When Sc2MoN4 [P2/c] is calculated with r2SCAN meta-GGA, the magnetic moment per formula unit is 0.00 μB. We ran DFT (PBE) on LuYAl2O6 [P21/m, No. 11] and found that its magnetic moment is 0.00 μB per formula unit. We ran revPBE on MnMoN2 [P63/mmc, No. 194] (remark: other calculations of this phase find no net moment) and found that its magnetic moment is 2.30 μB/formula unit. We ran DFT (PBE) on CsCuTe4 [Cmcm] and found that its total magnetic moment is 0.00 μB/formula unit. When Bi2InOsO7 [Amm2, No. 38] is calculated with r2SCAN meta-GGA, the total spin moment is 0.00 μB per formula unit. When RbAuCl3 [I4/mmm, No. 139] is calculated with HSEsol, the net magnetic moment is 0.00 μB/formula unit. When AgGaGeS4 [P1, No. 1] is calculated with r2SCAN meta-GGA, the total spin moment is 0.00 μB per formula unit. We ran r2SCAN+rVV10 on NaAuTe4 [P2/c, No. 13] and found that its net moment per formula unit is 0.00 μB.